First-principles data

| Crystal | Symmetry | Functional | Result |
|---|---|---|---|
| trigonal AgNb2S4 | P3m1 | r2SCAN+rVV10 | energy above the convex hull 12 meV atom⁻¹; energy of cohesion 5.21 eV/atom; electronic DOS g(EF) 0.39 per eV per atom; unenhanced Sommerfeld coefficient γ 6.44 mJ/(mol K²); theoretical density 5.32 g/cm^3 |
| monoclinic PtAlTe4 | C2/m | r2SCAN+rVV10 | energy above the convex hull 49 meV atom⁻¹; energy of cohesion 3.70 eV/atom; electronic DOS g(EF) 0.37 per eV per atom; unenhanced Sommerfeld coefficient γ 5.28 mJ/(mol K²); theoretical density 7.75 g/cm^3; formation energy with SOC -0.377 eV/atom |
| Hf4NiN2 | Cmcm | DFT-r2SCAN | energy above the convex hull 0.0 meV atom⁻¹; energy of cohesion 6.99 eV/atom; electronic DOS g(EF) 0.48 per eV per atom; unenhanced Sommerfeld coefficient γ 7.98 mJ/(mol K²); theoretical density 13.17 g/cm^3; formation energy with SOC -1.320 eV/atom |
| hexagonal NiZn2Al6 | P-62m | DFT-r2SCAN | energy above the convex hull 52 meV atom⁻¹; energy of cohesion 3.37 eV/atom; electronic DOS g(EF) 0.25 per eV per atom; unenhanced Sommerfeld coefficient γ 5.40 mJ/(mol K²); theoretical density 4.32 g/cm^3 |